formula, space group, functional, total spin moment per formula unit [μB]
tetragonal dilithium hexafluorozirconate, P42/mnm, r2SCAN, 0.00